{"formula": "α-quartz silica", "case": "C–S complex (C_{Si}–S_{O})", "xc": "r2SCAN meta-GGA", "remark": "C_Si–S_O can rearrange into a lower defect", "(0/+1) level relative to the valence band maximum [eV]": 1.22, "(-1/0) level relative to the valence band maximum [eV]": 6.21}
{"formula": "In2TiO5", "sg": "Pnma", "case": "interstitial Ti", "xc": "r2SCAN with HSE06 band edges", "remark": "further charges may be stable", "(+3/+4) level relative to the valence band maximum [eV]": 2.93}
{"formula": "Sc6TeO12", "sg": "#148", "case": "Sc-site vacancy", "xc": "HSE06 hybrid DFT", "remark": "further charges may be stable", "(+2/+3) level relative to the valence band maximum [eV]": 1.06, "(+2/+3) level's depth below the conduction band minimum [eV]": 4.35, "(+1/+2) level relative to the valence band maximum [eV]": 1.17, "(+1/+2) level's depth below the conduction band minimum [eV]": 4.24, "(0/+1) level relative to the valence band maximum [eV]": 1.69, "(0/+1) level's depth below the conduction band minimum [eV]": 3.71}
{"formula": "ordered Mg0.25Zn0.75Se", "sg": "#121", "case": "Se on the Zn site, Wyckoff position 2b at (0, 0, 0.5)", "xc": "HSE06 hybrid DFT", "(-2/-1) level relative to the valence band maximum [eV]": 2.02, "(-2/-1) level's depth below the conduction band minimum [eV]": 0.66}
{"formula": "melt-quenched amorphous Si42.86N57.14 (at.%)", "case": "Co in an interstitial position, mean value for the sites sampled", "xc": "r2SCAN meta-GGA", "remark": "the same calculation in HSE06 failed its lab check in oxides; a learned potential made the glass", "(+2/+3) level relative to the valence band maximum [eV]": -0.74, "(+1/+2) level relative to the valence band maximum [eV]": 0.28, "(0/+1) level relative to the valence band maximum [eV]": 1.61}
{"formula": "Er3CuSnS7", "sg": "#173", "case": "S-site vacancy, Wyck. 6c, x/a = 0.08, y/b = 0.56, z/c = 0.25", "xc": "DD-RSH-CAM", "remark": "further charges may be stable; 4f levels left out", "(0/+2) level relative to the valence band maximum [eV]": 1.15, "(0/+2) level's depth below the conduction band minimum [eV]": 1.72}
{"formula": "SrIn2P2", "sg": "#194", "case": "N-for-P substitution", "xc": "r2SCAN+rVV10 with HSE06 band edges", "(-1/0) level relative to the valence band maximum [eV]": 0.99, "(-1/0) level's depth below the conduction band minimum [eV]": 0.02}
{"formula": "SrCuSb", "sg": "#194", "case": "native Sr interstitial", "xc": "r2SCAN+rVV10 with HSE06 band edges", "remark": "further charges may be stable", "(+1/+2) level relative to the valence band maximum [eV]": 0.04, "(+1/+2) level's depth below the conduction band minimum [eV]": 0.37, "(0/+1) level relative to the valence band maximum [eV]": 0.30, "(0/+1) level's depth below the conduction band minimum [eV]": 0.10}
{"formula": "ordered Ga0.2Al0.8P", "sg": "#44", "case": "Si-for-Ga substitution", "xc": "r2SCAN with HSE06 band edges", "(0/+1) level relative to the valence band maximum [eV]": 2.23, "(0/+1) level's depth below the conduction band minimum [eV]": 0.05}
{"formula": "3C-gallium phosphide", "case": "vacancy–H complex (V_{P}–H_{i})", "xc": "HSE06 hybrid DFT", "remark": "v_P–H_i can rearrange into a lower defect", "(0/+2) level relative to the valence band maximum [eV]": 0.83, "(0/+2) level's depth below the conduction band minimum [eV]": 1.40, "(-1/0) level relative to the valence band maximum [eV]": 1.61, "(-1/0) level's depth below the conduction band minimum [eV]": 0.63}
{"formula": "3C-silicon carbide", "case": "P–H complex (P_{Si}–H_{i})", "xc": "r2SCAN meta-GGA", "(0/+2) level relative to the valence band maximum [eV]": 0.92}
{"formula": "Ag2VO2(AsO4)", "sg": "P-1", "case": "Ni on V's site", "xc": "r2SCAN with HSE06 band edges", "(-2/-1) level relative to the valence band maximum [eV]": 1.70, "(-2/-1) level's depth below the conduction band minimum [eV]": 1.20}
{"formula": "Sr3Ga3SbSi2O14", "sg": "#150", "case": "Mg-for-Ga substitution", "xc": "r2SCAN with HSE06 band edges", "remark": "further charges may be stable", "(-1/0) level relative to the valence band maximum [eV]": 1.73, "(-1/0) level's depth below the conduction band minimum [eV]": 3.78}
{"formula": "ordered Cd0.75Zn0.25S", "sg": "#215", "case": "Al-for-Zn substitution", "xc": "r2SCAN with HSE06 band edges", "(0/+1) level relative to the valence band maximum [eV]": 2.30, "(0/+1) level's depth below the conduction band minimum [eV]": 0.03}
{"formula": "beta-gallium oxide", "case": "Be–vacancy complex (Be_{Ga}–V_{Ga})", "xc": "r2SCAN meta-GGA", "remark": "Be_Ga–v_Ga(0) can rearrange into a lower defect; Be_Ga–v_Ga can rearrange into a lower defect", "(-2/0) level relative to the valence band maximum [eV]": 0.64}
{"formula": "monoclinic zirconia", "case": "Sr–Y complex (Sr_{Zr}–Y_{Zr})", "xc": "HSE06 hybrid DFT", "remark": "the host may rearrange around Sr_Zr–Y_Zr(-1)", "(-3/-1) level relative to the valence band maximum [eV]": 1.65, "(-3/-1) level's depth below the conduction band minimum [eV]": 3.55}